DFT results

LaSeF (lanthanum fluoride selenide) [P6₃/mmc, hexagonal] | r²SCAN | electric field gradient (EFG) Vzz at fluorine nuclei: -5.06 ×10²¹ V/m² | quadrupole asymmetry parameter for fluorine: 0.00